Computed values

Crystal; Symmetry; System; Functional; Result
epsilon-W₂C; -; -; DFT-r2SCAN; "imaginary dielectric function ε2 (interband only) at 3 eV 18; imaginary dielectric function ε2 (interband only) at 5 eV 12"
InZn₃CuS₅; P1; substitutional fluorine on the sulfur site (F_S), 1a (0.37, 0.2, 0.4); DFT-HSE06; "transition level ε(+/0) measured from the VBM 2.14 eV; transition level ε(+/0) measured down from the CBM 0.03 eV"
KH2PO3S; Cm; -; r2SCAN shifted to the HSE06 gap; "n(0) 1.67; high-frequency dielectric constant ε∞ 2.78; RI at 589 nm 1.69; double refraction at long wavelengths 0.136; Δn at 589 nm 0.146; reciprocal dispersive power 45"
InMg₂AgSe₄; Cm; substitutional lithium on the magnesium site (Li_Mg), 2a (0.23, 0, 0.58); r2SCAN+rVV10 with HSE06 band edges; "transition level ε(0/-) measured from the VBM 0.14 eV; transition level ε(0/-) measured down from the CBM 1.02 eV"